## HO3Ta (R-3)
RPBE results
unit cell volume (hexagonal axes, 30 atoms): 347.6 Å³

## SSeZn2 (Pmc21)
PET-OMat-S (machine-learned potential) results
unit cell volume (8 atoms): 175.0 Å³

## AuPd3 (Pmmn)
r²SCAN results
unit cell volume (Z = 2): 125.1 Å³

## Ba2O6PbZr (P4/mmm)
GGA-PBE results
unit cell volume: 157.5 Å³
number of atoms in the cell: 10